{"formula": "InZnNaF4", "sg": "P21/m, monoclinic", "xc": "HSE06 hybrid DFT", "calculated band gap Eg [eV]": 4.4}
{"formula": "AlIrMnNb", "sg": "F-43m, cubic", "xc": "r2SCAN+SOC", "calculated band gap Eg [eV]": 0.0}
{"formula": "MgV4O10·4H2O", "sg": "P-1, triclinic", "xc": "HSE06 hybrid DFT", "calculated band gap Eg [eV]": 3.2}
{"formula": "ScAs3S6", "sg": "R3m, rhombohedral", "case": "in the unit cell of ScAs3Se6", "xc": "DD-r2SCANH", "calculated band gap Eg [eV]": 1.0}
{"formula": "Pb4AsI5", "sg": "C2/m, monoclinic", "case": "(100) face, thickness t = 9.6 Å", "xc": "r2SCAN meta-GGA", "calculated band gap Eg [eV]": 1.2}
{"formula": "PbClI", "sg": "P4/nmm", "case": "(100) surface, 14.2 Å film", "xc": "DFT-LDA", "calculated band gap Eg [eV]": 2.4}
{"formula": "pyrolusite (manganese(IV) oxide)", "case": "-0.75% (001) biaxial strain", "xc": "HISS", "calculated band gap Eg [eV]": 2.6, "experiment": "unstrained MnO2 (β, P42/mnm): band gap 0.26 eV"}
{"formula": "CuCeGe", "sg": "P63/mmc, hexagonal", "case": "+1.6% (0001) biaxial strain, out-of-plane dimension fixed", "xc": "HSE06 hybrid DFT", "calculated band gap Eg [eV]": 0.0}
{"formula": "Ga4HgP4Te", "sg": "R3m, rhombohedral", "xc": "BLYP", "calculated band gap Eg [eV]": 0.0}
{"formula": "Hf4IrRhCo2", "sg": "Amm2", "xc": "HISS", "calculated band gap Eg [eV]": 0.0}
{"formula": "Sc4SbS2", "sg": "C2/m, monoclinic", "xc": "r2SCAN meta-GGA", "calculated band gap Eg [eV]": 0.0}
{"formula": "C10H12Sb2O4", "sg": "P-1", "xc": "HISS+SOC", "calculated band gap Eg [eV]": 5.0}